Simulation summary

r²SCAN+rVV10 predicts that the cubic C (110)/tetragonal AgInSe₂ (110) interface has a shortest nearest-neighbor distance across the interface of 1.99 Å. r²SCAN+rVV10 predicts that the orthorhombic Pd₃S (110)/orthorhombic perovskite YScO₃ (100) interface has a shortest nearest-neighbor distance across the interface of 2.09 Å and an interfacial dipole shift of 0.69 eV. r²SCAN+rVV10 gives the cubic LaNi₂ (111)/hexagonal MoTe₂ (0001) interface a shortest nearest-neighbor distance across the interface of 3.24 Å and an interfacial dipole shift of -1.75 eV. r²SCAN+rVV10 gives the cubic Laves phase HfMo₂ (110)/cubic ZnS (110) interface a shortest nearest-neighbor distance across the interface of 2.44 Å and an interfacial dipole shift of -0.08 eV. r²SCAN+rVV10 gives the tetragonal TaMoN (001)/B1 MgO (100) interface a shortest nearest-neighbor distance across the interface of 2.10 Å and an interfacial dipole shift of 1.42 eV. r²SCAN+rVV10 gives the α-Al (100)/rhombohedral TlBiTe₂ (10-11) interface, lattice match 4 a shortest nearest-neighbor distance across the interface of 2.69 Å and an interfacial dipole shift of 0.366 eV. r²SCAN+rVV10 gives the tetragonal TiGa₃ (001)/hexagonal InN (11-20) interface a shortest nearest-neighbor distance across the interface of 1.85 Å and an interfacial dipole shift of -0.08 eV. r²SCAN+rVV10 gives P63/mmc NiSb(0001) on I4/mcm TlInTe2(211) a shortest nearest-neighbor distance across the interface of 2.44 Å and an interfacial dipole shift of 0.29 eV. r²SCAN+rVV10 predicts that the B32 LiGa (111)/pyroxene-type BiGaO₃ (001) interface has a shortest nearest-neighbor distance across the interface of 1.79 Å and an interfacial dipole shift of -1.29 eV. r²SCAN+rVV10 predicts that C2/m CuAl(001) on Fm-3m PbS(100) has a shortest nearest-neighbor distance across the interface of 2.28 Å. r²SCAN+rVV10 predicts that the hexagonal YSi₂ (10-11)/layered perovskite Ca₃Ti₂O₇ (110) interface has a shortest nearest-neighbor distance across the interface of 2.17 Å and an interfacial dipole shift of 1.02 eV. r²SCAN+rVV10 gives the rhombohedral Ti₂O₃ (01-12)/trigonal Si₃N₄ (10-10) interface a shortest nearest-neighbor distance across the interface of 1.69 Å and an interfacial dipole shift of -1.16 eV. r²SCAN+rVV10 predicts that Fm-3m Pd(111) on F-43m CuI(110) has a shortest nearest-neighbor distance across the interface of 2.53 Å and an interfacial dipole shift of 0.537 eV. r²SCAN+rVV10 gives the orthorhombic Ni₂Si (001)/orthorhombic SrCaSi (100) interface a shortest nearest-neighbor distance across the interface of 2.31 Å and an interfacial dipole shift of 2.74 eV. r²SCAN+rVV10 predicts that the α-W (110)/cubic InAs (110) interface has a shortest nearest-neighbor distance across the interface of 2.51 Å and an interfacial dipole shift of 1.02 eV.